Ta2Nb3Bi (Amm2, no. 38); PBEsol; unit cell volume (12 atoms) 222.7 Å³; volume per atom 18.56 Å³
GeBi2S2Te2 (Imm2); PET-MAD-S 1.6 (machine-learned potential); unit cell volume 426.4 Å³; number of formula units Z 2
TiRuPtCu (Pmmm, no. 47); WC; unit cell volume (Z = 1) 54.73 Å³
hcp Tm (P6_3/mmc, no. 194); LDA; unit cell volume 56.41 Å³; number of atoms in the cell 2
CaNiO3 (C2/m, no. 12); r2SCAN+U; unit cell volume (20 atoms) 219.6 Å³; volume per atom 10.98 Å³
GaAl5Sb6 (Pmm2); PET-OMAD-S (machine-learned potential); unit cell volume 348.5 Å³; number of formula units Z 1
ordered Cs2CdSn0.5Si0.5 (Amm2, no. 38); PET-OMat-S (machine-learned potential); unit cell volume (16 atoms) 726.8 Å³
HfZr3Si4 (Pm, no. 6); PBE; unit cell volume 140.8 Å³; number of formula units Z 1